glassy Fe0.52Co0.3Hf0.18 by r²SCAN (remark: a learned potential made the glass; this method failed its lab check) => vibrational thermal conductivity at 300 K 0.60 W/(m K)
amorphous Fe76Si13B11 by r²SCAN (remark: a learned potential made the glass; this method failed its lab check) => vibrational thermal conductivity at 300 K 0.88 W/(m K)